Simulation summary

[BEEF-vdW] tau-MnAl (P4/mmm), +0.5% uniaxial strain along [100]: lowest zone-centre optic mode frequency (negative when imaginary) = 283.6 1/cm